Calculated properties

When valence-band holes in AsGePZn (I212121, no. 24) is calculated with HSE06+SOC, the Seebeck coefficient α for a doping density of 1e+18/cm³ at 600 K is 570 uV/K, the Seebeck coefficient α for a doping density of 1e+19/cm³ at 600 K is 374 uV/K, the Seebeck coefficient α for a doping density of 1e+20/cm³ at 600 K is 197 uV/K and the Seebeck coefficient α for a doping density of 1e+21/cm³ at 600 K is 77 uV/K. When valence-band holes in BaMgSb2Sn (Cmc21, no. 36) is calculated with HSE06+SOC, the Seebeck coefficient α for a doping density of 1e+18/cm³ at 600 K is -8 uV/K, the Seebeck coefficient α for a doping density of 1e+19/cm³ at 600 K is -8 uV/K, the Seebeck coefficient α for a doping density of 1e+20/cm³ at 600 K is -5 uV/K and the Seebeck coefficient α for a doping density of 1e+21/cm³ at 600 K is 18 uV/K. We ran r²SCAN+SOC on free carriers (electrons) in AgMo2O8Sc (P-3m1, no. 164) and found that its Seebeck coefficient α for a doping density of 1e+18/cm³ at 600 K is -788 uV/K, its Seebeck coefficient α for a doping density of 1e+19/cm³ at 600 K is -590 uV/K, its Seebeck coefficient α for a doping density of 1e+20/cm³ at 600 K is -392 uV/K and its Seebeck coefficient α for a doping density of 1e+21/cm³ at 600 K is -198 uV/K. When free carriers (electrons) in lithium yttrium tungstate (P2/c, no. 13) is calculated with r²SCAN+SOC (remark: The electrons are so heavy that they may hop rather than move in bands, which the calculation assumes), the Seebeck coefficient α for a doping density of 1e+18/cm³ at 600 K is -789 uV/K, the Seebeck coefficient α for a doping density of 1e+19/cm³ at 600 K is -590 uV/K, the Seebeck coefficient α for a doping density of 1e+20/cm³ at 600 K is -392 uV/K and the Seebeck coefficient α for a doping density of 1e+21/cm³ at 600 K is -194 uV/K.